Formula, Symmetry, System, Method, Average of the two in-plane principal stresses (tension taken as positive) [GPa]
Ir3 Y2 Zr1, P4/mmm, -1% isotropic strain within the (001) plane, PBEsol, -2.597
AuAgS4, P2/c, "+3% biaxial strain in the (001) plane, other dimensions held", PBEsol, 2.642